Computed values

r²SCAN+U+rVV10 run on trigonal RbMnNpBr6 [P-31c] finished: density of states effective mass for electrons = 17 m_e, 300 K effective density of conduction-band states NC = 1.8e+21 cm^-3, separation between the lowest conduction band and the next one of the same spin = 0.00 eV, hole density-of-states effective mass = 15 m_e, effective density of states in the valence band at 300 K = 1.4e+21 cm^-3, splitting between the top valence band and the next same-spin band = 0.00 eV
r2SCAN run on tetragonal Fe3Ni [P4/mmm] finished: crystal density = 8.12 g cm⁻³, decomposition energy ΔEd (compound minus competing phases) = 27 meV atom⁻¹, cohesive energy (E_coh) = 4.69 eV per atom, DOS at EF = 0.78 per eV per atom
MS-PBEl run on monoclinic Sn3Ge2Si7 [Cm] (remark: doubtful: it includes the strain energy of another functional's geometry) finished: formation energy per atom = 0.13 eV per atom
r2SCAN run on rhombohedral lithium metatantalate [R3c], interstitial Hf diffusion, 4+ charge state finished: E_mig within the (0 0 1) plane = 4.51 eV, activation barrier for 3D migration (upper bound) = 5.01 eV
r²SCAN+U run on tetragonal MnAlO4 [I4_1md] (remark: metallic, and in good metals electrons carry most of the heat) finished: B/G = 2.06, vl = 9.09 km/s, vt = 4.94 km/s, mean sound velocity vm = 5.51 km/s, TD = 784 K, lower limit of lattice thermal conductivity = 2.4 W/m·K
r2SCAN run on VNi2Pd6 [C2/m] finished: magnetic polarization J = 0.064 T, spin polarization at the Fermi level = -66 %
HSE06 run on wurtzite GaN [P63mc], C on Ga's site next to Sc on Ga's site finished: E_bind for C_Ga[+2] + Sc_Ga[0] ⇌ (C_Ga–Sc_Ga)[+2] (positive means attraction) = 0.64 eV, E_bind for C_Ga[+1] + Sc_Ga[0] ⇌ (C_Ga–Sc_Ga)[+1] (positive means attraction) = 0.38 eV, E_bind for C_Ga[+1] + Sc_Ga[0] + e⁻ ⇌ (C_Ga–Sc_Ga)[0] (positive means attraction) = 0.45 eV
r2SCAN run on orthorhombic Y4CN [Imma] finished: lattice parameter a = 7.163 Å, lattice parameter b = 7.227 Å, lattice parameter c = 10.15 Å, crystal density = 4.826 g cm⁻³, average nearest-neighbor distance = 2.460 Å, shortest nearest-neighbor distance = 2.456 Å
PBEsol+SOC run on orthorhombic BaPdSb2 [Cmcm] finished: ħΩ_p = 3.4 eV, vF,rms = 0.63 ×10⁶ m/s, N_↑(EF) + N_↓(EF) = 0.30 per eV per atom, EPC constant λ = 0.38, transport EPC parameter = 0.37, phonon energy at 50% of the integrated transport EPC strength λtr = 8.6 meV
r2SCAN run on monoclinic La3Ni4Zn2 [C2/m] finished: EFG Vzz (Zn) = 9.29 ×10²¹ V/m², asymmetry parameter η of the Zn EFG tensor = 0.27, magnitude of the Zn quadrupole coupling constant = 27.4 MHz, highest zero-field quadrupole resonance frequency of the Zn nuclei = 8.11 MHz
r2SCAN run on tetragonal Ti4CoZn [P4/mmm] finished: bulk modulus B0 = 130 GPa
r2SCAN run on tetragonal CsBaBi [P4/nmm], (103) face finished: surface energy per unit area = 0.24 J m⁻²
HSE06 run on Li3HF2 [P-3m1] finished: calculated minimum direct band gap = 6.955 eV
r²SCAN shifted to the HSE06 gap run on monoclinic SrEu(OH)2I2 [Cm] finished: long-wavelength limit of the optical refractive index n∞ = 1.80, clamped-ion dielectric permittivity ε(∞) = 3.23, refractive index at 589 nm = 1.84, long-wavelength birefringence = 0.022, optical birefringence at 589 nm = 0.022, Vd = 22
r²SCAN+rVV10 with HSE06 band edges run on InAlAs2 [R3m], As vacancy, site 3a at 0 0 0.62, in the growth that favours it most finished: defect formation energy at the valence band maximum (q = +3) = 2.13 eV, defect formation energy at the valence band maximum (q = +1) = 1.30 eV, defect formation energy at the valence band maximum (q = 0) = 1.83 eV, defect formation energy at the valence band maximum (q = -1) = 2.60 eV, defect formation energy at the valence band maximum (q = -2) = 4.15 eV, defect formation energy at the valence band maximum (q = -3) = 5.80 eV
r2SCAN run on TiPt8 [I4/mmm], (100) surface, ending in 3 Pt over TiPt2 finished: workfunction = 5.26 eV
r²SCAN, against HSE06's band edges run on Sr2Hf3O8 [C2/m], interstitial Sb finished: donor CTL below the CB minimum = 2.30 eV, acceptor ionization energy = 3.90 eV, deepest defect energy level (above the VBM or below the CBM, whichever is closer) = 2.97 eV
HSE06+SOC run on monoclinic AgSnVO5 [C2/c], holes (remark: The holes are so heavy that they may hop rather than move in bands, which the calculation assumes) finished: Seebeck coefficient at 300 K and a carrier concentration of 1e+18 cm⁻³ = 768 μV/K, Seebeck coefficient at 300 K and a carrier concentration of 1e+19 cm⁻³ = 569 μV/K, Seebeck coefficient at 300 K and a carrier concentration of 1e+20 cm⁻³ = 371 μV/K, Seebeck coefficient at 300 K and a carrier concentration of 1e+21 cm⁻³ = 171 μV/K
HSE06 run on tetragonal GaAl4Sb5 [I-4m2] finished: Debye temperature from elastic wave velocities = 293.6 K
r²SCAN+rVV10 with HSE06 band edges run on I4mm BaSrTi2O6(110) [perovskite (100)] on Fm-3m Ba2MgWO6(100) finished: valence band step from the substrate to the film = 0.48 eV, conduction band step from the substrate to the film = -0.50 eV
r2SCAN run on monoclinic Li4PbSnO6 [C2], 119Sn Mössbauer spectrum finished: tin isomer shift referenced to SnO2 or CaSnO3 = 0.25 mm/s, QS(Sn) = -0.15 mm/s, EFG Vzz (Sn) = 1.62 ×10²¹ V/m², asymmetry parameter η of the Sn EFG tensor = 0.88
r2SCAN run on rutile vanadium(IV) oxide finished: crystal density = 4.702 g cm⁻³, average nearest-neighbor distance = 1.913 Å, lattice parameter a = 4.545 Å, lattice parameter c = 2.836 Å, shortest V–X distance (X any atom) = 1.913 Å; vs observed: density = 4.65 g/cm³ (C4 (rutile type)), a = 4.555, c = 2.851 Å (rutile)
r2SCAN run on Ba2CaPd4In3 [P-4m2] finished: reflection dip wavelength λ_dip = 470 nm, reflectance at the dip = 36 %
DD-RSH-CAM run on α-plumbous oxide [P4/nmm], Tl-on-Pb substitution (remark: further charges may be stable) finished: (+1/0) thermodynamic transition level above the valence band edge = 0.43 eV, donor ionization energy (+1/0) = 1.94 eV, acceptor ionization energy (0/-1) = 0.66 eV, (0/-1) thermodynamic transition level below the conduction band edge = 1.71 eV
r2SCAN run on Ba2NiSn3 [Fmmm] finished: mean atomic volume = 32.4 Å3/atom
r²SCANh run on tetragonal BeAl2Te4 [I-4] finished: calculated band gap = 2.60 eV
r²SCAN+rVV10 run on orthorhombic Ta4BTe8 [Pbam] finished: Ta 5d PDOS at EF (states/eV/Ta atom) = 0.45, B 2p PDOS at EF (states/eV/B atom) = 0.017, Te 5s PDOS at EF (states/eV/Te atom) = 0.008, Te 5p PDOS at EF (states/eV/Te atom) = 0.15
r²SCAN+rVV10 run on rhombohedral TlYTe2 [R-3m] finished: calculated band gap = 0.77 eV
r²SCAN+SOC run on rhombohedral La2CrAl3 [R-3m] finished: orbital magnetic moment of chromium with spins along c = -0.037 Bohr magnetons, orbital contribution to the Cr magnetic moment with spins oriented along the a axis = -0.026 Bohr magnetons
HSE06 run on BaTi4O9 [Pmmn] (remark: of the electrons alone, at long wavelengths) finished: refractive index = 2.17, birefringence Δn = 0.0518; vs observed: refractive index = 2.44 (orthorhombic, at 589 nm, greatest principal value)
r²SCAN+rVV10 run on monoclinic CsVS2 [C2/c] finished: c-axis electron effective mass = 0.59 m_e, effective mass of electrons normal to the (100) plane = 47 m_e
r2SCAN run on CaLa6Mg5 [Cmmm] finished: perceptual lightness L* = 82, CIE 1976 a* coordinate = 4, color parameter b* = 3, chroma C* = 6